Simulation summary

## Ti6C5S (C2/m, #12)
SevenNet-0 (machine-learned potential) results
unit-cell volume (Z = 2): 260.6 Å³
volume per atom: 10.86 Å³

## BiCdO2Br (P21/m, #11)
r2SCAN+rVV10 results
unit cell volume: 197.2 Å³
number of atoms in the cell: 10

## Sc4N2SbTe (P-6m2)
vdW-DF2 results
cell volume: 147.1 Å³
number of atoms in the cell: 8

## HfTiNbPb (P4mm, #99)
N12 results
conventional cell volume (4 atoms): 78.73 Å³
volume per atom: 19.68 Å³

## Ag2ZnSnTeS3 (Cm, #8)
r2SCAN+rVV10 results
volume of the unit cell: 390.9 Å³
number of atoms in the cell: 16
volume per atom: 24.43 Å³

## Cs3RbAs4O8 (Pm)
MACE-MPA-0+D3(BJ) (machine-learned potential) results
conventional cell volume: 352.4 Å³
number of formula units Z: 1

## Ti2PdNi3Al2 (P-4m2, #115)
SCAN+rVV10 results
unit cell volume (8 atoms): 103.2 Å³
volume per atom: 12.90 Å³

## HfMo2N3 (P-6m2, #187)
PET-OMat-S (machine-learned potential) results
cell volume (12 atoms): 128.5 Å³

## PbYAgS2Se (Cmcm)
HSE06 hybrid DFT results
conventional cell volume (Z = 4): 579.9 Å³
volume per atom: 24.16 Å³

## MnSc2O4 (Fd-3m, #227)
r2SCAN+U+rVV10 results
cell volume V (56 atoms): 686.0 Å³

## MnGeAs2 (I-42d, #122)
rev-vdW-DF2 results
unit cell volume (Z = 4): 370.7 Å³

## Na2ZnV2O7 (P-421m, #113)
r2SCAN+rVV10 results
volume of the conventional unit cell: 337.2 Å³
number of formula units Z: 2
volume per atom: 14.05 Å³

## CaYCr2O6 (Pmn21, #31)
PBE+U results
unit cell volume (Z = 2): 223.0 Å³

## Pd3Cu (I4/mmm)
MEAM (force field) results
cell volume (8 atoms): 110.2 Å³
volume per atom: 13.77 Å³

## ordered ZnSe0.9375S0.0625 (Cm, #8)
r2SCANh results
cell volume: 1443 Å³
number of atoms in the cell: 64
volume per atom: 22.54 Å³

## Pb2CdSnS4 (R-3m, #166)
GGA-PBEsol results
unit cell volume (hexagonal axes): 566.3 Å³
number of formula units Z: 3
volume per atom: 23.59 Å³

## Pb2GeSn (P3m1)
HSE06 hybrid DFT results
conventional cell volume: 280.3 Å³
number of atoms in the cell: 8

## Zr3Pd4As4 (P-43m, #215)
r2SCAN+rVV10 results
cell volume V: 220.8 Å³
number of formula units Z: 1

## YScTaNbO8 (P2, #3)
SevenNet-0 (machine-learned potential) results
unit cell volume: 151.8 Å³
number of atoms in the cell: 12

## RbCuZrS3 (Cmcm)
DFT-LDA results
unit cell volume (24 atoms): 503.5 Å³

## Lu2Si2O7 (Fd-3m, #227)
GGA-PBEsol results
cell volume V (88 atoms): 862.5 Å³

## I2Br (C2, #5)
DFT-LDA results
remark: doubtful: it relaxed to a cell whose proportions differ from the given one's by over 8%
conventional cell volume (12 atoms): 428.2 Å³
volume per atom: 35.69 Å³

## cubic perovskite BaTiO3
HSE06 hybrid DFT results
volume of the unit cell: 62.90 Å³
number of atoms in the cell: 5

## ScAgSn (F-43m, #216)
r2SCAN meta-GGA results
volume of the conventional unit cell: 290.2 Å³
number of formula units Z: 4
volume per atom: 24.18 Å³